First-principles data

r2SCAN run on BeHg4S4Te [R3m, No. 160] finished: crystal density = 7.000 g/cc, mean nearest-neighbour distance = 2.434 angstrom, a-axis length = 4.112 angstrom, unit cell dimension c = 51.87 angstrom, ⟨d_NN⟩ (Hg site, 4-fold coordination) = 2.611 angstrom
r2SCAN run on Ca2NbMoO6 [P21/c, No. 14] finished: crystal density = 5.00 g/cc, E_hull (compound itself excluded from the hull) = 26 meV/atom, cohesive energy = 6.23 eV/atom
r2SCAN+rVV10 run on W2MoTe6 [P-6m2, No. 187] finished: crystal density = 8.54 g/cc
r2SCAN+rVV10 run on AlGe5Bi2 [Cm, No. 8] finished: crystal density = 6.55 g/cc, E_hull (compound itself excluded from the hull) = 54 meV/atom, cohesive energy = 3.59 eV/atom, density of states at the Fermi energy = 0.11 per eV per atom